{"formula": "Mg2CdO3", "sg": "Cc, monoclinic", "xc": "r2SCAN", "remark": "signs depend on the cell's orientation", "r51 [pm/V]": 0.85, "r42 [pm/V]": 0.83, "r31 [pm/V]": -0.09, "r53 [pm/V]": -0.04}
{"formula": "Sr2MgZrS5", "sg": "Cmc21, orthorhombic", "xc": "r2SCAN", "remark": "signs depend on the cell's orientation", "r51 [pm/V]": 4.60, "r33 [pm/V]": 2.63, "r23 [pm/V]": 1.48, "r13 [pm/V]": 0.84, "r42 [pm/V]": 0.20}
{"formula": "ordered Mg0.8Cd0.2Te", "sg": "P3m1, trigonal", "xc": "r2SCAN and r2SCAN+rVV10", "remark": "signs depend on the cell's orientation", "r33 [pm/V]": 1.45, "r13 [pm/V]": -1.15, "r51 [pm/V]": -1.05, "r22 [pm/V]": 1.04}
{"formula": "GaZrSbO6", "sg": "P42nm, tetragonal", "xc": "r2SCAN", "remark": "signs depend on the cell's orientation", "r33 [pm/V]": -0.93, "r13 [pm/V]": 0.10, "r51 [pm/V]": 0.01}
{"formula": "Y6MgSi2S14", "sg": "P3, trigonal", "xc": "r2SCAN", "remark": "signs depend on the cell's orientation", "r13 [pm/V]": -1.38, "r33 [pm/V]": 1.38, "r51 [pm/V]": -0.19, "r41 [pm/V]": 0.13, "r22 [pm/V]": 0.07, "r11 [pm/V]": -0.01}
{"formula": "Ag2CdSiSe2S2", "sg": "C2, monoclinic", "xc": "r2SCAN", "remark": "signs depend on the cell's orientation", "r43 [pm/V]": 2.28, "r32 [pm/V]": 2.22, "r52 [pm/V]": 2.08, "r63 [pm/V]": 1.83, "r12 [pm/V]": -1.65, "r41 [pm/V]": 1.36}
{"formula": "GaPO3Se", "sg": "P1, triclinic", "xc": "r2SCAN", "remark": "signs depend on the cell's orientation", "r33 [pm/V]": 0.35, "r43 [pm/V]": -0.30, "r12 [pm/V]": -0.22, "r51 [pm/V]": -0.15, "r23 [pm/V]": 0.04, "r32 [pm/V]": 0.03}
{"formula": "CaZnSiO4·H2O", "sg": "Cc, monoclinic", "xc": "r2SCAN", "remark": "signs depend on the cell's orientation", "r23 [pm/V]": 1.04, "r51 [pm/V]": -0.82, "r11 [pm/V]": -0.78, "r13 [pm/V]": -0.70, "r42 [pm/V]": 0.64, "r62 [pm/V]": -0.46}
{"formula": "ZnIn3AsTe4", "sg": "P1, triclinic", "xc": "r2SCAN and r2SCAN+rVV10", "remark": "signs depend on the cell's orientation", "r12 [pm/V]": -0.14, "r23 [pm/V]": 0.13, "r61 [pm/V]": -0.12, "r42 [pm/V]": -0.07, "r22 [pm/V]": -0.03, "r33 [pm/V]": 0.00}
{"formula": "Li4(BH4)(NH2)3", "sg": "I213, cubic", "xc": "r2SCAN", "remark": "signs depend on the cell's orientation", "r41 [pm/V]": 0.11}
{"formula": "Bi2CrO6", "sg": "Aea2, orthorhombic", "xc": "r2SCAN", "remark": "signs depend on the cell's orientation", "r33 [pm/V]": -17.6, "r51 [pm/V]": -13.3, "r13 [pm/V]": -8.26, "r23 [pm/V]": -3.76, "r42 [pm/V]": -0.74}
{"formula": "gallium antimonate", "sg": "I41md, tetragonal", "xc": "r2SCAN", "remark": "signs depend on the cell's orientation", "r33 [pm/V]": 0.45, "r13 [pm/V]": 0.44, "r51 [pm/V]": -0.05}
{"formula": "AlNb3(AsO4)6", "sg": "R3", "xc": "r2SCAN", "remark": "signs depend on the cell's orientation", "r33 [pm/V]": 1.98, "r11 [pm/V]": 0.97, "r22 [pm/V]": -0.35, "r41 [pm/V]": -0.10, "r13 [pm/V]": -0.04, "r51 [pm/V]": -0.03}
{"formula": "SbBO3", "sg": "Cc, monoclinic", "xc": "r2SCAN and r2SCAN+rVV10", "remark": "signs depend on the cell's orientation", "r33 [pm/V]": -7.13, "r51 [pm/V]": -3.64, "r13 [pm/V]": -3.43, "r23 [pm/V]": -2.89, "r42 [pm/V]": -2.12, "r21 [pm/V]": -1.79}
{"formula": "RbSc(SeO3)2", "sg": "P63mc", "xc": "r2SCAN", "remark": "signs depend on the cell's orientation", "r33 [pm/V]": 0.79, "r51 [pm/V]": -0.75, "r13 [pm/V]": 0.55}
{"formula": "Ga3AlP4", "sg": "I-42m", "xc": "r2SCAN", "remark": "signs depend on the cell's orientation", "r63 [pm/V]": 1.28, "r41 [pm/V]": 1.26}
{"formula": "MgGeF4", "sg": "C2, monoclinic", "xc": "r2SCAN and r2SCAN+rVV10", "remark": "signs depend on the cell's orientation", "r61 [pm/V]": 1.40, "r41 [pm/V]": -1.27, "r43 [pm/V]": -1.13, "r52 [pm/V]": -0.88, "r22 [pm/V]": 0.73, "r12 [pm/V]": 0.38}
{"formula": "chalcopyrite Ga0.5Al0.5As", "xc": "r2SCAN", "remark": "signs depend on the cell's orientation", "r63 [pm/V]": -1.65, "r41 [pm/V]": -1.64}
{"formula": "α′-gallium(III) sulfide", "sg": "Cc, monoclinic", "xc": "r2SCAN", "remark": "signs depend on the cell's orientation", "r33 [pm/V]": -5.03, "r23 [pm/V]": 3.03, "r21 [pm/V]": -2.77, "r62 [pm/V]": -2.73, "r11 [pm/V]": 2.55, "r42 [pm/V]": 2.20}
{"formula": "BiGa3(BO3)4", "sg": "R32", "xc": "r2SCAN", "remark": "signs depend on the cell's orientation", "r11 [pm/V]": -1.35, "r41 [pm/V]": 0.14}
{"formula": "MgZnSnSe4", "sg": "I-4, tetragonal", "xc": "r2SCAN and r2SCAN+rVV10", "remark": "signs depend on the cell's orientation", "r41 [pm/V]": -5.00, "r63 [pm/V]": -4.39, "r51 [pm/V]": 1.11, "r13 [pm/V]": 1.04}
{"formula": "MgGa2TeSe3", "sg": "P1", "xc": "r2SCAN and r2SCAN+rVV10", "remark": "signs depend on the cell's orientation", "r41 [pm/V]": -3.68, "r52 [pm/V]": -3.57, "r63 [pm/V]": -3.34, "r23 [pm/V]": -1.26, "r11 [pm/V]": -1.25, "r53 [pm/V]": -1.02}
{"formula": "ZnO", "sg": "P3m1", "xc": "r2SCAN", "remark": "signs depend on the cell's orientation", "r33 [pm/V]": 4.19, "r13 [pm/V]": -2.15, "r51 [pm/V]": -1.90, "r22 [pm/V]": -0.01}
{"formula": "ZnIn2Te2Se2", "sg": "P1, triclinic", "xc": "r2SCAN and r2SCAN+rVV10", "remark": "signs depend on the cell's orientation", "r22 [pm/V]": -0.64, "r53 [pm/V]": -0.60, "r23 [pm/V]": 0.58, "r11 [pm/V]": -0.54, "r33 [pm/V]": 0.54, "r12 [pm/V]": 0.34}